DFT results

According to r2SCAN + SOC, C12H20N12Na2NiO18 [P-1] has a r²SCAN energy gap with spin-orbit interaction of 1.93 eV.
According to r2SCAN + SOC, RbTl2CdCl5 [Immm] has a r²SCAN energy gap with spin-orbit interaction of 3.40 eV.